With r²SCAN, we obtain for Ti2CoAg (I4/mmm) (remark: doubtful) a unit cell volume (16 atoms) of 246.4 Å³.